First-principles data

Task: estimate the GGA-PBEsol result for TiCo2ZnGe2 (titanium cobalt zinc germanide) [P-3m1].
Answer: volume of the unit cell 78.32 Å³ and number of formula units Z 1

Q: What does MACE-MPA-0 (machine-learned potential) give for Pd3CuZn intermetallic [Cmcm]?
A: The volume of the unit cell is 287.8 Å³ and the number of formula units Z is 4.

Q: What does r²SCAN-L give for La2Ni3Si (lanthanum nickel silicide) [P-6m2]?
A: The volume of the unit cell (Z = 1) is 118.9 Å³.

Q: What does GGA-PBE give for La5Sn3I (lanthanum tin iodide) [P6_3/mcm]?
A: The volume of the unit cell is 592.4 Å³ and the number of formula units Z is 2.